{"compound": "ScZr₂InC", "space_group": "P4/mmm", "method": "r²SCAN", "electrons per atom (filled shells, In 5p)": 2.6, "band centre from the Fermi level (filled shells, In 5p) [eV]": -2.22, "electrons per atom (filled shells, C 2p)": 3.4, "band centre from the Fermi level (filled shells, C 2p) [eV]": -3.27}